DFT results

## hexagonal GeSb<sub>4</sub>Te<sub>7</sub>
r2SCAN+D4 results
unit-cell volume (12 atoms): 382.7 Å³
volume per atom: 31.89 Å³